Simulation summary

crystal & space group & theory & isochoric specific heat at 298 K [J/(g K)] \\
\hline
Bi2MgS4 (bismuth magnesium sulfide) & C2/m & DFT (r2SCAN) & 0.285 \\
Ga4As3P & P-43m & DFT (r2SCAN) & 0.342 \\
Pb2K2Ge2O7 & P-3 & DFT (r2SCAN) & 0.348 \\
CsErCdTe3 & Cmcm & r²SCAN+rVV10 & 0.185 \\
Ca2Cu3O5 (calcium copper oxide) & Cmmm & DFT (r2SCAN) & 0.587 \\
zircon-type ScPO4 & I41/amd & DFT (r2SCAN) & 0.687 \\
PtCu2Er2Ba3O10 & C2/m & DFT (r2SCAN) & 0.303 \\
Sr6YAlB6O18 & R-3 & DFT (r2SCAN) & 0.537 \\